compound  symmetry  method  remark  result
Hf2Ag3Au  P4mm  r²SCAN  -  formation energy -0.15 eV atom⁻¹
ScAlN2  Pmc21  r²SCAN  -  frequency-pressure slope of the highest phonon mode 7.2 cm-1/GPa; Grüneisen parameter of the highest-frequency mode 1.40; K0 143 GPa
Pnma GdAlO3(110) on Pna21 BeSiN2(010)  -  r²SCAN+rVV10  -  W_sep 2.40 J/m^2; shortest film–substrate distance 1.68 Å; interface dipole potential step ΔV -2.05 eV
O12Pm6W  R-3  HSE  4f levels left out  calculated Eg (direct) 4.46 eV; calculated Eg^SOC 4.28 eV; calculated lowest direct bandgap including spin-orbit interaction 4.33 eV